## CaNb3O6 (Immm)
DFT-r2SCAN results
separation of the two highest valence bands in the VBM spin channel: 0.00 eV

## Fr2RaAm2O7 (I4/mmm)
DFT-r2SCAN results
separation of the two highest valence bands in the VBM spin channel: 0.00 eV